crystal & symmetry & case & theory & remark & formation energy with Fermi level in mid gap [eV] \\
\hline
β-Cu4BaS3 & - & vacancy on the barium sublattice (V_Ba), in the growth that favours it most & r2SCAN with HSE06 band edges & The perfect crystal gains by a distortion that a defect or a carrier set off in another calculation, so it is probably unstable at 0 K, and these numbers are for the undistorted form & 0.37 \\
MgZn3Se4 & I-42m & Li on Zn's site, site 4d at 0 0.5 0.25, in the growth that favours it most & r2SCAN with HSE06 band edges & further charges may be stable & 0.04 \\
GaSr2SiP & P21/m & nitrogen dopant on a silicon site (N_Si), in the growth that favours it most & r2SCAN+rVV10 with HSE06 band edges & - & 3.23 \\
rhombohedral TiBaO3 & - & nickel dopant on a barium site (Ni_Ba), in the growth that favours it most & r2SCAN with HSE06 band edges & - & 1.89 \\
MgCa2Li4Si2N6 & C2/m & vacancy on the silicon sublattice (V_Si), in the growth that favours it most & r2SCAN with HSE06 band edges & - & 3.77 \\
Nb6LiCl19 & Pmma & vacancy on the lithium sublattice (V_Li), in the growth that favours it most & r2SCAN+rVV10 with HSE06 band edges & - & 0.46 \\
HgGa4P4Se & R3m & F on Se's site, in the growth that favours it most & r2SCAN with HSE06 band edges & - & 0.21 \\
ordered Hf0.75Zr0.25O2 & P1 & native oxygen interstitial (O_i), in the growth that favours it most & r2SCAN with HSE06 band edges & - & 1.38 \\